Calculated properties

DFT (r2SCAN) gives Li4NI [Pbcm, #57] a unit cell volume of 433.0 Å³ and a number of formula units Z of 4.

DFT (LDA) predicts that AgInSn2 intermetallic [P4/mmm, #123] has a unit cell volume (Z = 1) of 92.22 Å³ and a volume per atom of 23.05 Å³.

hybrid DFT (HSE06) gives Au2Ga2SeS3 [Cm, #8] a conventional cell volume of 401.5 Å³ and a number of atoms in the cell of 16.

DFT (r2SCAN) gives rubidium thallium aluminum fluoride (Rb2TlAlF6) [Fm-3m, #225] a unit cell volume of 700.0 Å³, a number of atoms in the cell of 40 and a volume per atom of 17.50 Å³.